DFT results

r2SCAN predicts that Fe3CuO6 [R3] has a unit-cell volume (hexagonal axes, Z = 3) of 294.3 Å³. PBEsol gives AgIn3Sb2Se2 [P-4m2] a unit-cell volume (Z = 1) of 247.2 Å³. r2SCAN+D4 gives TiTe3 [P2_1/m] a unit-cell volume of 220.2 Å³ and a number of formula units Z of 2. r2SCAN predicts that Th2TiAl3 [R-3m] has a unit-cell volume (hexagonal axes) of 391.5 Å³ and a number of atoms in the cell of 18. r2SCAN predicts that PdBi [Cmc2_1] has a unit-cell volume of 688.9 Å³ and a number of formula units Z of 16. r2SCAN predicts that K2Cd2O3 [P21/c] has a unit-cell volume (14 atoms) of 254.7 Å³ and a volume per atom of 18.19 Å³. PET-OMAD-S (machine-learned potential) predicts that NaSr2CsCl6 [R3] has a unit-cell volume (hexagonal axes) of 965.9 Å³ and a number of formula units Z of 3. r2SCAN predicts that K4Tl4Al6Si6O24ClF [P23] has a unit-cell volume (46 atoms) of 803.6 Å³ and a volume per atom of 17.47 Å³.